Calculated properties

[DFT-r2SCAN] Sn3Ca5 (I4/mcm): volume = 32.0 Å³/atom
[DFT-r2SCAN] CaCoNi2B2 (P6/mmm): volume = 10.8 Å³/atom
[DFT-r2SCAN] Ba2Pt (Pnma), no spin: volume = 44.7 Å³/atom
[DFT-HSE06] LuTl2NaF6 (Fm-3m): volume = 17.5 Å³/atom
[DFT-PBEsol] collapsed tetragonal Ca122: volume = 15.8 Å³/atom
[DFT-r2SCAN] GaHg3La2 (P6/mmm): volume = 26.0 Å³/atom
[r2SCAN+U] Fe3VO8H4 (Cm): volume = 9.3 Å³/atom
[r2SCAN+rVV10] Ba2Ga2Se (R-3m): volume = 31.3 Å³/atom